Calculated properties

Formula & Symmetry & Theory & Electron mean free path λ at 300 K (r2SCAN) [nm] \\
\hline
MgZr2B4C & R-3m & phonons alone in r2SCAN, at 300 K & 13.7 \\